DFT results

vdW-DF3-opt2 run on Bi2O5Sr2 (space group #62) finished: unit cell volume = 677.2 Å³, number of atoms in the cell = 36
DFT-r2SCAN run on In3Mg2Pd2 (space group #12) finished: unit-cell volume = 284.1 Å³, number of formula units Z = 2, volume per atom = 20.30 Å³
PBEsol+U run on BrLaO (space group #129) finished: conventional cell volume = 124.0 Å³, number of atoms in the cell = 6, volume per atom = 20.67 Å³
PET-OMAD-S (machine-learned potential) run on MgSnPbTe3 (space group Imm2) finished: unit cell volume = 362.2 Å³, number of atoms in the cell = 12